compound & space group & case & theory & result \\
\hline
Ru2HgO6 & P-31m & - & r2SCAN & energy above the convex hull 36 meV per atom; cohesive energy per atom 4.24 eV per atom; D_calc 7.41 g/cm³; formation energy per atom including spin-orbit coupling -0.888 eV per atom \\
Zn5Hf3 & Cmmm & - & r2SCAN+rVV10, from the Fermi surface & mean plasma frequency 3.65 eV \\
CaCTeO5 & Pbca & - & r2SCAN & B_0 62 GPa \\
TaBi6O12 & R-3 & - & r2SCAN & mean atomic volume 15.3 Å³/atom \\
monolayer PtSe2 on a MoSi2(110) electrode & - & - & r2SCAN+rVV10 & energy per unit area to separate the interface into unrelaxed slabs 1.11 J/m^2; interface distance d 2.62 Å; work function Φ of the contact 4.11 eV; vacuum level (VL) shift due to the added sheet 0.735 eV \\
Cu2HgCl2Br2 & C2 & - & GFN1-xTB (tight binding) & B_0 15 GPa \\
a-Si-Sc-Ti-O (cation ratio Si:Sc:Ti = 79:11:10) & - & - & a learned potential & mass density ρ_m 2.338 g/cm³; atom density 65.769 atoms/nm³; mean coordination number (CN) of cations 4.161 \\
HgMg3Te4 & Amm2 & - & r2SCAN & longest center-to-vertex distance in the Hg coordination polyhedron 2.853 Å \\
delafossite copper scandium oxide & R-3m & interstitial Cu diffusion, ion charge: 1, path: the easiest & r2SCAN on a learned potential's paths & migration barrier E_m 0.27 eV \\
Bi2BaAs2 & R-3m & - & r2SCAN+rVV10 & volume-normalized absorption cross section of a small nanosphere in water (400–700 nm) 12 μm²/μm³; volume-normalized absorption cross section of a small nanosphere in water (700–1350 nm) 7.0 μm²/μm³ \\
PrNiSi & P4/nmm & - & SevenNet-0 (machine-learned potential) & B_0 48 GPa \\
Pd4InSe8 & F-43m & - & r2SCAN & electric field gradient V_zz at In 0.00 ×10²¹ V/m² \\